Simulation summary

We ran r2SCAN+rVV10 on a random alloy of SnSe1.741Te0.259 in P-3m1 and found that its mixing energy is 8.1 meV atom⁻¹, its regular solution parameter Ω is 0.108 eV per shared site, its crystallographic density Dx is 5.87 g/cm³ and its deviation from Vegard's law, (V − V_Vegard)/V_Vegard is 0.8 %.
When a random alloy of Co2MnGe0.25Ga0.75 in Fm-3m is calculated with r2SCAN, the mixing energy is -5.6 meV atom⁻¹, the regular solution parameter Ω is -0.120 eV per shared site, the net spin magnetization is 1.12 Bohr magnetons per atom, the crystallographic density Dx is 8.83 g/cm³ and the deviation from Vegard's law, (V − V_Vegard)/V_Vegard is -0.1 %.
We ran r2SCAN+rVV10 on a randomly mixed alloy of W0.381Hf0.619Se2 in P-3m1, #164 and found that its mixing energy is 19.2 meV atom⁻¹, its regular solution parameter Ω is 0.244 eV per shared site, its net spin magnetization is 0.06 Bohr magnetons per atom, its crystallographic density Dx is 7.95 g/cm³ and its deviation from Vegard's law, (V − V_Vegard)/V_Vegard is 0.3 %.
When a randomly mixed alloy of Zn0.5Cd0.5GeP2 in I-42d, #122 is calculated with r2SCAN, the mixing energy is 11.9 meV atom⁻¹, the regular solution parameter Ω is 0.191 eV per shared site, the crystallographic density Dx is 4.38 g/cm³ and the deviation from Vegard's law, (V − V_Vegard)/V_Vegard is 0.1 %.
When a randomly mixed alloy of Fe0.25Ge0.75Se2 in I-42d, #122 is calculated with r2SCAN+rVV10, the mixing energy is 31.3 meV atom⁻¹, the regular solution parameter Ω is 0.500 eV per shared site, the crystallographic density Dx is 4.86 g/cm³ and the deviation from Vegard's law, (V − V_Vegard)/V_Vegard is 0.0 %.
When a randomly mixed alloy of Zr0.5Hf0.5SiO4 in I4_1/amd, #141 is calculated with r2SCAN, the mixing energy is 0.2 meV atom⁻¹, the regular solution parameter Ω is 0.005 eV per shared site, the crystallographic density Dx is 5.78 g/cm³ and the deviation from Vegard's law, (V − V_Vegard)/V_Vegard is 0.0 %.
We ran r2SCAN+U on a random alloy of Ni0.625Mg0.375O in Fm-3m and found that its mixing energy is -7.3 meV atom⁻¹, its regular solution parameter Ω is -0.062 eV per shared site, its crystallographic density Dx is 5.58 g/cm³ and its deviation from Vegard's law, (V − V_Vegard)/V_Vegard is -0.1 %.
We ran r2SCAN on a randomly mixed alloy of Ta0.5Nb0.5FeP in Pnma, #62 and found that its mixing energy is -0.7 meV atom⁻¹, its regular solution parameter Ω is -0.008 eV per shared site, its crystallographic density Dx is 9.91 g/cm³ and its deviation from Vegard's law, (V − V_Vegard)/V_Vegard is 0.0 %.
When a randomly mixed alloy of YMgIn0.524Al0.476 in P-62m, #189 is calculated with r2SCAN, the mixing energy is 1.8 meV atom⁻¹, the regular solution parameter Ω is 0.021 eV per shared site, the crystallographic density Dx is 4.19 g/cm³ and the deviation from Vegard's law, (V − V_Vegard)/V_Vegard is 0.0 %.
We ran r2SCAN on a randomly mixed alloy of BaIr0.5Fe1.5P2 in I4/mmm, #139 and found that its mixing energy is 12.7 meV atom⁻¹, its regular solution parameter Ω is 0.170 eV per shared site, its crystallographic density Dx is 6.54 g/cm³ and its deviation from Vegard's law, (V − V_Vegard)/V_Vegard is -1.1 %.
We ran r2SCAN+rVV10 on a random alloy of Sb1.917Rh0.083Te3 in R-3m and found that its mixing energy is 1.6 meV atom⁻¹, its regular solution parameter Ω is 0.101 eV per shared site, its net spin magnetization is 0.00 Bohr magnetons per atom, its crystallographic density Dx is 6.39 g/cm³ and its deviation from Vegard's law, (V − V_Vegard)/V_Vegard is 0.3 %.
We ran r2SCAN on a randomly mixed alloy of AgCuCdGeS4 in Pmn2_1, #31 and found that its mixing energy is 9.7 meV atom⁻¹, its regular solution parameter Ω is 0.155 eV per shared site, its crystallographic density Dx is 4.72 g/cm³ and its deviation from Vegard's law, (V − V_Vegard)/V_Vegard is -0.2 %.
When a randomly mixed alloy of NbP0.267As0.733 in I4_1md, #109 is calculated with r2SCAN, the mixing energy is 7.0 meV atom⁻¹, the regular solution parameter Ω is 0.071 eV per shared site, the crystallographic density Dx is 7.56 g/cm³ and the deviation from Vegard's law, (V − V_Vegard)/V_Vegard is 0.0 %.